First-principles data

PtSnSe4 (space group C2/m), holes by HSE06 + SOC => Seebeck coefficient α for a doping density of 1e+18/cm³ at 600 K 489 μV/K, Seebeck coefficient α for a doping density of 1e+19/cm³ at 600 K 295 μV/K, Seebeck coefficient α for a doping density of 1e+20/cm³ at 600 K 131 μV/K, Seebeck coefficient α for a doping density of 1e+21/cm³ at 600 K 51 μV/K